Calculated properties

lanthanum gold germanide La₄Au₃Ge (No. 25)
functional: r2SCAN
G-modulus: 19 GPa
tensile modulus: 51 GPa

Nd3AuO (Cmcm)
functional: r2SCAN
G-modulus: 32 GPa
tensile modulus: 83 GPa

thallium fluoride (TlF) (No. 57)
functional: r²SCAN+rVV10
G-modulus: 9.4 GPa
tensile modulus: 24.7 GPa
Poisson's ratio: 0.32
theoretical density: 9.07 g/cm3
bulk modulus under hydrostatic loading: 21.5 GPa
elastic anisotropy index Aᵁ: 1.1
expt.: density = 8.23 g/cm³ (277 K), bulk modulus = 19.1 GPa

CaRh2Si (Pnma)
functional: r2SCAN
G-modulus: 45 GPa
tensile modulus: 120 GPa

NiFe(BO₃)₂ (No. 148)
functional: r²SCAN+U
G-modulus: 82.8 GPa
tensile modulus: 213 GPa
Poisson's ratio: 0.29
theoretical density: 4.38 g/cm3
bulk modulus under hydrostatic loading: 159 GPa
elastic anisotropy index Aᵁ: 0.49

intermetallic LaNiZn (No. 12)
functional: r2SCAN
G-modulus: 24.8 GPa
tensile modulus: 65.5 GPa
Poisson's ratio: 0.32
theoretical density: 7.15 g/cm3
bulk modulus under hydrostatic loading: 58.6 GPa
elastic anisotropy index Aᵁ: 1.7

Ti4CoCu (P4/mmm)
functional: r2SCAN
G-modulus: 69.0 GPa
tensile modulus: 177 GPa
Poisson's ratio: 0.29
theoretical density: 5.87 g/cm3
bulk modulus under hydrostatic loading: 137 GPa
elastic anisotropy index Aᵁ: 0.49

hexagonal Li3Sb (P63/mmc)
functional: r2SCAN
G-modulus: 25.8 GPa
tensile modulus: 59.9 GPa
Poisson's ratio: 0.16
theoretical density: 3.00 g/cm3
bulk modulus under hydrostatic loading: 29.4 GPa
elastic anisotropy index Aᵁ: 0.62
expt.: density = 2.96 g/cm³ (hexagonal, calculated density)